Calculated properties

MgB2O(OH)6 in P42/n
functional: r2SCAN meta-GGA
B quadrupolar coupling magnitude: 0.354 MHz
maximum boron nuclear quadrupole resonance (NQR) frequency: 0.200 MHz

tetragonal CrCo2Ni9 in No. 123
functional: r2SCAN meta-GGA
Co quadrupolar coupling magnitude: 52.3 MHz
maximum cobalt nuclear quadrupole resonance (NQR) frequency: 11.2 MHz

monoclinic La2MnTiO6 in No. 14
functional: r2SCAN+U
Mn quadrupolar coupling magnitude: 3.40 MHz
maximum manganese nuclear quadrupole resonance (NQR) frequency: 0.922 MHz
principal component of the electric field gradient at the titanium site: -0.80 ×10²¹ V/m²
EFG asymmetry parameter η at the Ti site: 0.85
Ti quadrupolar coupling magnitude: 4.78 MHz
maximum titanium nuclear quadrupole resonance (NQR) frequency: 0.946 MHz

trigonal Ca3Mg2Cu2Sb4 in No. 164
functional: r2SCAN+rVV10
Cu quadrupolar coupling magnitude: 31.4 MHz
maximum copper nuclear quadrupole resonance (NQR) frequency: 15.7 MHz

monoclinic LiLa(CO3)2 in No. 15
functional: r2SCAN meta-GGA
La quadrupolar coupling magnitude: 31.5 MHz
maximum lanthanum nuclear quadrupole resonance (NQR) frequency: 6.43 MHz
principal component of the electric field gradient at the carbon site: 3.09 ×10²¹ V/m²
EFG asymmetry parameter η at the C site: 0.07

monoclinic C4H8BNaO4 in No. 15
functional: r2SCAN+rVV10
B quadrupolar coupling magnitude: 0.628 MHz
maximum boron nuclear quadrupole resonance (NQR) frequency: 0.314 MHz

orthorhombic diamminemagnesium chloride (Mg(NH3)2Cl2) in No. 74
functional: r2SCAN+rVV10
N quadrupolar coupling magnitude: 3.16 MHz
maximum nitrogen nuclear quadrupole resonance (NQR) frequency: 2.37 MHz
principal component of the electric field gradient at the chlorine site: -4.14 ×10²¹ V/m²
EFG asymmetry parameter η at the Cl site: 0.26
Cl quadrupolar coupling magnitude: 8.18 MHz
maximum chlorine nuclear quadrupole resonance (NQR) frequency: 4.14 MHz

AgFe3(SO4)2(OH)6 in R-3m
functional: r2SCAN+U
H quadrupolar coupling magnitude: 0.260 MHz
maximum hydrogen nuclear quadrupole resonance (NQR) frequency: 0.199 MHz
principal component of the electric field gradient at the sulfur site: -1.73 ×10²¹ V/m²
EFG asymmetry parameter η at the S site: 0.01
S quadrupolar coupling magnitude: 2.91 MHz
maximum sulfur nuclear quadrupole resonance (NQR) frequency: 1.45 MHz